DFT results

## KTlU2O6 (Fm-3m)
DFT (r2SCAN) results
formation energy: -2.98 eV atom⁻¹